Calculated properties

Within r2SCAN+rVV10, Ba3CoO5 (space group P4/ncc) is found to have a total spin moment per formula unit of 0.00 μB. Within rev-vdW-DF2, LiAuS (space group Fddd) is found to have a total magnetic moment of 0.00 μB per formula unit. SnBiVTe4 (space group R3m, No. 160) was studied in PBEsol (remark: another spin order may be lower), where its net moment equals 2.13 μB/formula unit. Mn2Pd3Ag4Au2 (space group C2/m, No. 12) was studied in HSE06 (remark: another spin order may be lower), where its total magnetic moment per formula unit equals 9.29 μB. CaLaCo4P4 (space group P4/mmm, No. 123) was studied in PBEsol, where its magnetic moment equals 1.96 μB per formula unit. ScBeSi (space group P63/mmc) was studied in r2SCAN+rVV10, where its net moment m per formula unit equals 0.00 μ_B. Within r2SCAN+rVV10, Ca2ThN2 (space group R-3m, No. 166) is found to have a magnetic moment of 0.00 μB/formula unit. Within r2SCAN, Mg3CdZn12S16 (space group I-43m) is found to have a magnetic moment of 0.00 μB per formula unit. Within r2SCAN, WFe5 (space group P4/mmm, No. 123) is found to have a magnetic moment per formula unit of 11.64 μB. Within r2SCAN+rVV10, RbNa2PuI6 (space group R3, No. 146) is found to have a total magnetic moment of 5.0 μB per formula unit. Within PBE, Co4InTl (space group P-6m2) (remark: another spin order may be lower) is found to have a net moment of 4.24 μB/formula unit. Within PBE, FePtNi2 (space group Pmm2, No. 25) (remark: another spin order may be lower) is found to have a magnetic moment per formula unit of 4.64 μB. MnFeCoSn (space group Pmmm) was studied in WC (remark: another spin order may be lower), where its total spin moment per formula unit equals 5.81 μB. Sc4GeSe3 (space group Pnnm, No. 58) was studied in r2SCAN, where its total magnetic moment equals 0.00 μB per formula unit. Within r2SCAN+U, CdMnO3 (space group R-3) is found to have a magnetic moment per formula unit of 3.0 μB. L10 CoPt (space group P4/mmm) was studied in AM05, where its magnetic moment equals 2.20 μB/formula unit. Within r2SCANh, Ca23HfW7PoO48 (space group P-1, No. 2) is found to have a net magnetic moment of 0.00 μB/formula unit. Within r2SCAN, Mg2Ir5AlB2 (space group P4/mbm) is found to have a total magnetic moment per formula unit of 0.00 μB. CoNiInSb (space group Pmma) was studied in r2SCAN+rVV10 (remark: another spin order may be lower), where its magnetic moment equals 1.11 μB/formula unit. NbCu2 (space group P6/mmm, No. 191) was studied in r2SCAN, where its magnetic moment per formula unit equals 0.00 μB. Within r2SCAN+U, CsNaMnAs2O6 (space group Pc, No. 7) is found to have a magnetic moment of 0.00 μB/formula unit. HfPd3In2 (space group P4/mmm, No. 123) was studied in r2SCAN, where its total magnetic moment equals 0.00 μB/formula unit. BaCrSb2 (space group I4/mmm, No. 139) was studied in PBE (remark: not the ground state), where its total spin moment per formula unit equals 3.97 μB. Within r2SCAN, MgZnNBr (space group I2_12_12_1, No. 24) is found to have a magnetic moment per formula unit of 0.00 μB. Li2VF6 (space group P-1) was studied in r2SCAN+rVV10 (remark: the magnetic order is undecided), where its total magnetic moment equals 1.00 μB/formula unit. Within r2SCAN+U, MnRhTeO6 (space group P-31c, No. 163) is found to have a net moment per formula unit of 4.00 μB. TlAgTe (space group Pnma) was studied in r2SCAN+rVV10, where its magnetic moment equals 0.00 μB/formula unit. Tm3AlO6 (space group R-3, No. 148) was studied in r2SCAN (remark: 4f moments left out), where its total magnetic moment equals 0.00 μB per formula unit. FeGaAlSe4 (space group P222, No. 16) was studied in r2SCAN, where its magnetic moment equals 0.00 μB/formula unit. Within PBEsol, CrNi5 (space group P-62m, No. 189) is found to have a total spin moment of 0.8 μB per formula unit. CrMoAs22Te12Se24 (space group P1, No. 1) was studied in r2SCAN+rVV10 (remark: the magnetic order is undecided), where its total spin moment equals 6.0 μB per formula unit. Within r2SCAN, TiFe2In (space group Fm-3m) (remark: doubtful) is found to have a magnetic moment of 3.88 μB per formula unit.